- Br4 Cu1 K1 Rb1 [P21/m, No. 11]: r2SCAN+U+rVV10 net magnetization 0.0 μB per atom
- TiVO$_3$ [Pnma, #62]: r2SCAN+U net magnetization 0.6 μB per atom
- MgNiMnO4 [C2/c]: r2SCAN+U net magnetization 0.0 μB per atom
- FePtGa [P63/mmc]: DFT (r2SCAN) net magnetization 1.0 μB per atom
- Ba2LaFeO6 [Fm-3m], on the lattice of Ba2ScFeO6: DFT (PBEsol) net magnetization 0.3 μB per atom
- Ba2Cu2CoO2Se2 [I4/mmm]: DFT (PBEsol) net magnetization 0.2 μB per atom
- Cs$_3$CoF$_5$ [I4/mcm, #140]: r2SCAN+U net magnetization 0.3 μB per atom
- GdAl$_3$ [R-3m, #166]: DFT (r2SCAN) net magnetization 0.0 μB per atom
- MnCr$_2$SiSe$_6$ [R3, #146]: DFT (r2SCAN) net magnetization 1.1 μB per atom
- WIrTiAl [F-43m, #216]: MS2 net magnetization 0.3 μB per atom
- Mn$_2$SnO$_4$ [Imma, #74]: r2SCAN+U net magnetization 0.0 μB per atom; vs measured: Mn2SnO4 (spinel, Fd-3m): saturation moment per atom 0.05 μB (0 K)
- Hf$_6$MoFe$_5$ [Cmmm, #65]: DFT (r2SCAN) net magnetization 0.2 μB per atom